DFT results

Formula  Space group  Functional  Remark  Result
Ru3LaSi2  P6/mmm  PET-OMat-S (machine-learned potential)  doubtful: it relaxed to a cell whose proportions differ from the given one's by over 8%  unit-cell volume 101.5 Å³; number of formula units Z 1
Ru3NbSi4  R3  MACE-MPA-0 (machine-learned potential)  -  unit-cell volume (hexagonal axes, 24 atoms) 329.8 Å³; volume per atom 13.74 Å³
RuFeO3  Pc  r2SCAN+U  -  unit-cell volume 201.8 Å³; number of formula units Z 4
Pd3Ti2  Cmcm  GGA-PBE  -  unit-cell volume 314.5 Å³; number of formula units Z 4
Pb3Zn2S3Se2  R-3m  r²SCAN  -  unit-cell volume (hexagonal axes) 695.6 Å³; number of atoms in the cell 30
CsInS2  R-3m  r2SCAN+rVV10  -  unit-cell volume (hexagonal axes, 12 atoms) 318.5 Å³; volume per atom 26.54 Å³
B2 PtSc  -  revPBE  -  unit-cell volume (2 atoms) 36.70 Å³
θ-alumina  -  GGA-PBE  -  unit-cell volume (Z = 4) 193.1 Å³; volume per atom 9.657 Å³
In3Au2CuLa3  P-62m  r²SCAN  -  unit-cell volume 223.7 Å³; number of formula units Z 1
trirutile-type Bi2MgO6  -  GGA-PBEsol  -  unit-cell volume (18 atoms) 231.2 Å³
ScInO3  R3c  MACE-MPA-0 (machine-learned potential)  -  unit-cell volume (hexagonal axes) 378.7 Å³; number of formula units Z 6
TiNb2WSe8  Pmm2  rVV10  -  unit-cell volume 271.0 Å³; number of atoms in the cell 12; volume per atom 22.58 Å³
NbTa2Hf2CN4  Cm  GGA-PBE  -  unit-cell volume 228.8 Å³; number of atoms in the cell 20
TiTaB2  R-3m  MACE-MPA-0 (machine-learned potential)  -  unit-cell volume (hexagonal axes, 12 atoms) 141.9 Å³; volume per atom 11.82 Å³
Pd3Ag13  Amm2  r²SCAN  -  unit-cell volume (32 atoms) 536.0 Å³; volume per atom 16.75 Å³
InTi4O3  P6_3/mmc  r²SCAN  -  unit-cell volume (Z = 2) 192.1 Å³; volume per atom 12.01 Å³